Calculated properties

r2SCAN meta-GGA run on Cs2SiAsP (space group Ima2, No. 46) finished: conventional cell volume = 697.5 Å³, number of formula units Z = 4
PET-MAD-S 1.6 (machine-learned potential) run on Cu2Al (space group Cmc21) finished: conventional cell volume = 153.3 Å³, number of atoms in the cell = 12
r2SCAN meta-GGA run on Mn3Li4GeP2 (space group P4mm, No. 99) finished: conventional cell volume (Z = 2) = 312.4 Å³
r2SCAN meta-GGA run on CdLa2As4 (space group Cm, No. 8) finished: conventional cell volume = 359.0 Å³, number of formula units Z = 2, volume per atom = 25.64 Å³
DFT-LDA run on SnInCu (space group Cm, No. 8) finished: conventional cell volume (Z = 2) = 121.4 Å³
r2SCAN+D3(BJ) run on VOCl (space group Pmmn) finished: conventional cell volume (6 atoms) = 97.94 Å³, volume per atom = 16.32 Å³
r2SCAN meta-GGA run on SnAg2MgSe4 (space group I-4, No. 82) finished: conventional cell volume (Z = 2) = 438.5 Å³, volume per atom = 27.41 Å³
r2SCAN+rVV10 run on CrHgF6 (space group R-3, No. 148) finished: conventional cell volume (hexagonal axes) = 310.6 Å³, number of atoms in the cell = 24
DFT (PBEsol) run on Al6NbTa (space group P4/mmm, No. 123) finished: conventional cell volume = 125.0 Å³, number of formula units Z = 1, volume per atom = 15.62 Å³
r2SCAN+D4 run on C14H6N6Se (space group P21, No. 4) finished: conventional cell volume = 576.7 Å³, number of formula units Z = 2
r2SCAN meta-GGA run on alpha-VSr2O4 (space group I4/mmm, No. 139) finished: conventional cell volume = 183.9 Å³, number of formula units Z = 2
PET-MAD-S 1.6+D3(BJ) (machine-learned potential) run on C5H4N2Se2 (space group P21/m) finished: conventional cell volume = 307.6 Å³, number of atoms in the cell = 26, volume per atom = 11.83 Å³
r2SCAN meta-GGA run on Cu2Sr2SSeF2 (space group P4mm, No. 99) finished: conventional cell volume (8 atoms) = 140.1 Å³
DFT (PBEsol) run on NbHfSr2O6 (space group P4/mmm, No. 123) finished: conventional cell volume (10 atoms) = 133.6 Å³
r2SCAN meta-GGA run on pyrochlore yttrium iridate finished: conventional cell volume (88 atoms) = 1050 Å³
PET-OMAD-S (machine-learned potential) run on ZnCo6GeC2 (space group P4/mmm, No. 123) finished: conventional cell volume (Z = 1) = 100.0 Å³
DFT (PBEsol) run on CoMnY (space group Imma, No. 74) finished: conventional cell volume (12 atoms) = 182.2 Å³
Stillinger-Weber (force field) run on HgZnSSe (space group Cc, No. 9) finished: conventional cell volume = 382.4 Å³, number of formula units Z = 4
PET-OMat-S (machine-learned potential) run on NbTa2Si6 (space group C222, No. 21) finished: conventional cell volume = 265.1 Å³, number of atoms in the cell = 18
r2SCAN meta-GGA run on Mo10Tl3O30 (space group C2/m, No. 12) finished: conventional cell volume (86 atoms) = 1254 Å³
AM05 run on AlLaB2O6 (space group R-3, No. 148) finished: conventional cell volume (hexagonal axes) = 317.6 Å³, number of atoms in the cell = 30, volume per atom = 10.59 Å³
r2SCAN meta-GGA run on Al2NiNb (space group Pmmn, No. 59) finished: conventional cell volume = 116.3 Å³, number of formula units Z = 2, volume per atom = 14.54 Å³
r2SCAN+rVV10 run on KGd2CuSe4 (space group Cmcm) finished: conventional cell volume = 822.7 Å³, number of atoms in the cell = 32
DFT (PBEsol) run on magnesium metatitanate perovskite (space group Pnma, No. 62) finished: conventional cell volume = 196.8 Å³, number of formula units Z = 4